## orthorhombic Cs2HfSe2S (Cmcm)
r2SCAN meta-GGA results
magnetic moment per formula unit: 0.00 μB

## tetragonal KCoF3 (P4/mmm)
HSEsol results
total spin moment per formula unit: 0.00 μB

## hexagonal Ba2Cd3Al (P63/mmc)
r²SCAN+rVV10 results
total magnetic moment per formula unit: 0.00 μB

## monoclinic CsCrP2S7 (C2)
r2SCAN meta-GGA results
remark: other calculations of this phase find no net moment
total magnetic moment: 3.00 μB/formula unit

## hexagonal AuCr2HS4 (P-6m2)
r2SCAN meta-GGA results
magnetic moment per formula unit: 0.00 μB

## hexagonal GdPdSn (P-62m)
HSE06 hybrid DFT results
remark: other calculations of this phase find no net moment
net magnetic moment: 7.20 μB/formula unit

## rhombohedral LiCoF6 (R-3)
r²SCAN+U results
total magnetic moment per formula unit: 0.00 μB

## LiAg3O2 (Ibam)
r2SCAN meta-GGA results
total spin moment per formula unit: 0.00 μB

## orthorhombic Gd3NbO7 (C2221)
r2SCAN meta-GGA results
total magnetic moment: 0.00 μB per formula unit

## tetragonal LiBaSF (P4/nmm)
r2SCAN meta-GGA results
total magnetization per formula unit: 0.00 μB

## orthorhombic Mn2W2O9 (Pmmn)
r2SCAN meta-GGA results
total spin moment per formula unit: 0.00 μB

## C14 Laves phase TiFe2 (P63/mmc)
DFT (PBEsol) results
total magnetic moment: 1.13 μB per formula unit

## rhombohedral Co3GaSnS2 (R3m)
DFT (PBE) results
magnetic moment: 0.00 μB/formula unit

## cubic Bi2Si2O7 (Fd-3m)
HSE06 hybrid DFT results
magnetic moment per formula unit: 0.00 μB

## tetragonal GaGeAs (P41212)
r²SCANh results
net magnetic moment: 0.00 μB per formula unit

## BiAtO2 (R-3m)
r2SCAN meta-GGA results
total magnetic moment: 0.00 μB per formula unit

## monoclinic CoSb2MnO6 (C2/c)
r2SCAN meta-GGA results
remark: other calculations of this phase find no net moment
total spin moment per formula unit: 6.0 μB

## rhombohedral Si5O(PO4)6 (R-3)
r2SCAN meta-GGA results
total magnetic moment: 0.00 μB/formula unit

## hexagonal Pd6BeSb2 (P-62m)
r2SCAN meta-GGA results
magnetic moment: 0.00 μB/formula unit

## monoclinic Ca2YNbO6 (P21/c)
r²SCANh results
net magnetic moment: 0.00 μB/formula unit

## hexagonal MnPtGa
vdW-DF2 results
remark: in its own antiferromagnetic order
net magnetic moment: 0.00 μB/formula unit

## NiPt5Cu (Amm2)
r2SCAN meta-GGA results
total spin moment per formula unit: 1.3 μB

## CsNdTe2 (R-3m)
r2SCAN meta-GGA results
remark: not the ground state
magnetic moment: 3.00 μB per formula unit

## orthorhombic LaRhGe2 (Cmcm)
r2SCAN meta-GGA results
magnetic moment: 0.00 μB/formula unit